Computed values

Task: estimate the PET-OMat-S+D3(BJ) (machine-learned potential) result for Bi2Cl2I3Br (space group P1).
Answer: formation energy from the elements -0.98 eV atom⁻¹

Q: What does RPBE give for alpha-lithium nitride?
A: The formation energy from the elements is -0.28 eV atom⁻¹.
As measured, Li3N (P6/mmm) has a formation enthalpy of -164.6 kJ/mol (298 K).

Q: What does r²SCAN give for Ga2Zn2Au4Sc3 (space group P-3m1, trigonal)?
A: The formation energy from the elements is -0.63 eV atom⁻¹.

Task: estimate the r²SCAN result for Pd2IrTe2 (space group Ibam).
Answer: formation energy from the elements -0.26 eV atom⁻¹

Q: What does BEEF-vdW give for IrCs2Cl4IBr (space group I4mm, tetragonal) (remark: doubtful: it includes the strain energy of another functional's geometry)?
A: The formation energy from the elements is -1.26 eV atom⁻¹.

Task: estimate the GGA-PBEsol result for GaRuMg (space group Amm2, orthorhombic).
Answer: formation energy from the elements -0.22 eV atom⁻¹

Task: estimate the GGA-PBEsol result for Ti2La2GeO9 (space group C2/m, monoclinic).
Answer: formation energy from the elements -3.05 eV atom⁻¹

Q: What does PET-OMat-S (machine-learned potential) give for ordered Ge2.5Si2.5C (space group Cm, monoclinic)?
A: The formation energy from the elements is 0.34 eV atom⁻¹.

Q: What does r²SCAN give for Ga3Co2Mn (space group P4/mmm, tetragonal)?
A: The formation energy from the elements is -0.17 eV atom⁻¹.

Task: estimate the r²SCAN result for Zr3Ge (space group P42/n, tetragonal).
Answer: formation energy from the elements -0.60 eV atom⁻¹

Q: What does r²SCAN+U give for MoVTiO6 (space group P42nm, tetragonal)?
A: The formation energy from the elements is -2.58 eV atom⁻¹.

Task: estimate the GGA-PBEsol result for CuRuY (space group Imma, orthorhombic).
Answer: formation energy from the elements -0.27 eV atom⁻¹

Q: What does r²SCAN give for Bi3Pt2Sb (space group P21, monoclinic)?
A: The formation energy from the elements is -0.32 eV atom⁻¹.

Task: estimate the r²SCAN+rVV10 result for C4H16Br6N2Sn (space group Pnnm, orthorhombic).
Answer: formation energy from the elements -0.42 eV atom⁻¹

Q: What does optB86b-vdW give for CdPbSe2 (space group P4/mmm, tetragonal) (remark: doubtful: it includes the strain energy of another functional's geometry)?
A: The formation energy from the elements is -0.21 eV atom⁻¹.

Task: estimate the r²SCAN result for CuBaAs (space group Cmcm, orthorhombic).
Answer: formation energy from the elements -0.89 eV atom⁻¹

Task: estimate the r²SCAN+D3(BJ) result for CaRbSbCl6 (space group P312, trigonal) (remark: doubtful: it includes the strain energy of another functional's geometry).
Answer: formation energy from the elements -1.92 eV atom⁻¹

Q: What does HSE give for HfCu2Cs2Se4 (space group P1, triclinic)?
A: The formation energy from the elements is -1.06 eV atom⁻¹.

Q: What does rev-vdW-DF2 give for Cu2ZrY (space group Fm-3m, cubic)?
A: The formation energy from the elements is -0.12 eV atom⁻¹.

Q: What does rev-vdW-DF2 give for MnCa2Br6 (space group R-3, rhombohedral)?
A: The formation energy from the elements is -1.86 eV atom⁻¹.

Task: estimate the MACE-MPA-0 (machine-learned potential) result for VWS3Se (space group P3m1, trigonal) (remark: doubtful: it includes the strain energy of another functional's geometry).
Answer: formation energy from the elements -0.75 eV atom⁻¹

Q: What does RPA@r²SCAN give for AlB2P2Sb (space group P3m1, trigonal)?
A: The formation energy from the elements is -0.12 eV atom⁻¹.

Task: estimate the r²SCAN result for Ac2Mg6Si3 (space group P-62m).
Answer: formation energy from the elements -0.37 eV atom⁻¹

Q: What does r²SCAN+rVV10 give for CdSmCsSe3 (space group Cmcm, orthorhombic)?
A: The formation energy from the elements is -1.61 eV atom⁻¹.

Task: estimate the r²SCAN result for Re2ZnSr4O12 (space group R-3m, rhombohedral).
Answer: formation energy from the elements -2.49 eV atom⁻¹

Q: What does r²SCAN+rVV10 give for ordered Rb0.75K0.25Br (space group Pm-3m, cubic)?
A: The formation energy from the elements is -1.98 eV atom⁻¹.

Q: What does HSE06+D3 give for BaMgHgSb2 (space group Pnma)?
A: The formation energy from the elements is -0.70 eV atom⁻¹.

Task: estimate the OFR2 result for Ni7Al (space group Fm-3m).
Answer: formation energy from the elements -0.20 eV atom⁻¹

Q: What does HSE give for PtSr2H4 (space group I4/mmm, tetragonal)?
A: The formation energy from the elements is -0.67 eV atom⁻¹.

Q: What does DFT-LDA give for RbAu2PSe4 (space group I222) (remark: doubtful: it relaxed to a cell whose proportions differ from the given one's by over 8%)?
A: The formation energy from the elements is -0.30 eV atom⁻¹.

Q: What does rVV10 give for C14H10Ga2Cl4O4 (space group P-1, triclinic)?
A: The formation energy from the elements is -0.55 eV atom⁻¹.

Q: What does r²SCAN give for NbSbO4 (space group Pna21, orthorhombic)?
A: The formation energy from the elements is -2.30 eV atom⁻¹.